DFT results

Calculations on Li incorporated on the Mg sublattice in monoclinic SrMgB2O5 (P2_1/c) (optimal growth conditions for forming the defect) with r²SCAN with HSE06 band edges (remark: further charges may be stable) yield a formation energy with the Fermi level at midgap of 0.06 eV.